| formula | symmetry | functional | remark | magnetic moment per formula unit [μB] |
|---|---|---|---|---|
| HgCd2BeTe4 | Pmn2_1 | r2SCAN+rVV10 | - | 0.00 |
| alpha-MnSO4 | - | BLYP | in its own antiferromagnetic order | 0.00 |
| FeNi3 | Cmmm | r²SCAN | - | 5.14 |
| Y2ZrO5 | P21/c | r²SCAN | - | 0.00 |